## lanthanum indium oxide La4In5O13 (Pbam, #55)
PBEsol results
cell volume: 617.1 Å³
number of formula units Z: 2
volume per atom: 14.02 Å³

## BaSrAl2Ga2O8 (P-3)
PBEsol results
cell volume: 195.4 Å³
number of atoms in the cell: 14

## SrHfPd2 (P4/mmm)
MACE-MPA-0 (machine-learned potential) results
cell volume: 88.14 Å³
number of formula units Z: 1
volume per atom: 22.03 Å³

## scandium platinum germanide ScPt5Ge (P4/mmm, #123)
LDA results
cell volume: 108.6 Å³
number of formula units Z: 1

## ordered Sc0.5Al0.5N (P4/mmm, #123)
r2SCAN results
cell volume: 40.21 Å³
number of atoms in the cell: 4

## magnesium nickel oxide MgNiO2 (P-6m2, #187)
SevenNet-0 (machine-learned potential) results
cell volume (4 atoms): 46.02 Å³

## lanthanum nickel indium germanide La3NiIn3Ge2 (P-62m, #189)
MACE-MPA-0 (machine-learned potential) results
cell volume: 221.2 Å³
number of formula units Z: 1

## VNiIr6 intermetallic (Fmmm, #69)
r2SCAN results
cell volume: 435.8 Å³
number of formula units Z: 4

## magnesium zinc selenide Mg4ZnSe5 (R3m, #160)
PET-OMat-S (machine-learned potential) results
cell volume (hexagonal axes): 788.9 Å³
number of formula units Z: 3

## HP1-SiS2 (P21/c)
HSE06+D3 results
cell volume (Z = 4): 287.1 Å³

## Be3S4Te2Zn3 (P3m1, #156)
r2SCAN results
cell volume: 236.5 Å³
number of formula units Z: 1

## lead cadmium tin selenide Pb2CdSnSe4 (P3m1, #156)
r2SCAN results
cell volume (Z = 1): 284.8 Å³
volume per atom: 35.60 Å³